orthorhombic InZn2PN4 in No. 31 by DFT (r2SCAN) → volume of the unit cell 184.2 Å³, number of atoms in the cell 16, volume per atom 11.51 Å³
SrTiF5 in C2/c by r2SCAN+rVV10 → volume of the unit cell (Z = 4) 457.3 Å³, volume per atom 16.33 Å³
orthorhombic HfSi3O8 in No. 71 by SevenNet-l3i5 (machine-learned potential) → volume of the unit cell (Z = 2) 221.1 Å³, volume per atom 9.213 Å³
monoclinic Mo2YLaN6 in No. 6 by PET-OMAD-S (machine-learned potential) → volume of the unit cell (10 atoms) 158.5 Å³, volume per atom 15.85 Å³
corundum-type Ta2Mg4O9 by revTPSS → volume of the unit cell 326.1 Å³, number of atoms in the cell 30, volume per atom 10.87 Å³
trigonal NbSiC2 in No. 156 by DFT (PBEsol) → volume of the unit cell 145.4 Å³, number of formula units Z 3, volume per atom 12.12 Å³
tetragonal Ga2In3P5 in No. 119 by DFT (PBEsol) (remark: doubtful: it relaxed to a cell whose proportions differ from the given one's by over 8%) → volume of the unit cell 463.5 Å³, number of formula units Z 2
tetragonal ZrCd3 in No. 123 by PET-OMat-S (machine-learned potential) → volume of the unit cell 86.90 Å³, number of atoms in the cell 4
monoclinic CrZn2Mg2N4S in No. 5 by DFT (r2SCAN) → volume of the unit cell 259.2 Å³, number of formula units Z 2, volume per atom 12.96 Å³
PoTeO4 in P21/c by r2SCAN+rVV10 → volume of the unit cell (24 atoms) 357.8 Å³, volume per atom 14.91 Å³
SrAgCuSi2 in I-4m2 by r2SCAN+SOC → volume of the unit cell 187.6 Å³, number of atoms in the cell 10
triclinic IrPb15K8Cs8Cl48 in No. 1 by r2SCAN+rVV10 → volume of the unit cell 2598 Å³, number of atoms in the cell 80, volume per atom 32.47 Å³
hexagonal MoSc2B6 in No. 191 by OFR2 → volume of the unit cell 83.93 Å³, number of formula units Z 1
tetragonal Al2InVCa2S8 in No. 111 by r2SCAN+rVV10 → volume of the unit cell 317.0 Å³, number of atoms in the cell 14
Mo3Fe8Ru in P3m1 by DFT (r2SCAN) → volume of the unit cell (Z = 1) 154.8 Å³, volume per atom 12.90 Å³
rhombohedral GeBi2Te4 in No. 166 by vdW-DF-C09 → volume of the unit cell (hexagonal axes) 675.6 Å³, number of formula units Z 3
orthorhombic AlOI in No. 59 by r2SCAN+rVV10 → volume of the unit cell (Z = 2) 114.5 Å³
trigonal Al5InN5P in No. 156 by DFT (r2SCAN) → volume of the unit cell (Z = 1) 150.7 Å³, volume per atom 12.55 Å³
hexagonal CrTaSi in No. 189 by DFT (r2SCAN) → volume of the unit cell (Z = 3) 123.7 Å³
orthorhombic Ru5Sc6Ge in No. 71 by SevenNet-0 (machine-learned potential) → volume of the unit cell (Z = 2) 402.0 Å³
Hf2Zr2O in P-3m1 by DFT-LDA → volume of the unit cell (5 atoms) 88.28 Å³, volume per atom 17.66 Å³
Ba2LaHfO6 in C2/m by hybrid DFT (HSE06) → volume of the unit cell (Z = 2) 333.5 Å³
rhombohedral NiRu3Si8 in No. 166 by DFT (PBE) → volume of the unit cell (hexagonal axes, Z = 3) 535.8 Å³
orthorhombic Al3As2N in No. 36 by PET-OMAD-S (machine-learned potential) → volume of the unit cell 421.9 Å³, number of atoms in the cell 24